DFT results

According to DD-r²SCANH, Cs2AuCl (space group Cmcm) has a calculated band gap of 1.73 eV.
At the rVV10 level, SiGeCl4 (space group #31) ((100) biaxial strain, ε = +1%) shows an energy relative to the unstrained structure of 0.373 meV/atom and a mean in-plane stress (negative in compression) of 0.203 GPa.
At the r²SCAN+rVV10 level, monolayer HfSe3 stacked on monolayer WTeSe shows a binding energy between the layers of 17.32 meV/Å², an interlayer distance of 3.518 Å and an interfacial dipole shift of -0.015 eV.
At the HSE level, Nd incorporated on the Te sublattice in potassium tellurate(IV) (K2TeO3) (space group #147) (remark: 4f levels left out) shows a (0/+) CTL above the VBM of 2.21 eV, a donor ionization energy (0/+) of 2.55 eV, an acceptor ionization energy (-/0) of 2.64 eV and a (-/0) CTL below the CBM of 2.12 eV.
At the r²SCAN level, CuGa5Se8 (space group #111) shows a hole eff. mass (ab plane) of 0.93 mₑ and a hole effective mass along [001] of 16 mₑ.
At the rVV10 level, Zr3Te2 (space group #139) shows a bulk modulus of 49 GPa.
According to HSE06+SOC, CuAlGeSe4 (space group #82) has a thermopower S (undoped, T = 900 K) of -388 μV/K.
At the r²SCAN+U level, Mn2Sc2SiF6 (space group #227) shows an E_form of -2.77 eV/atom.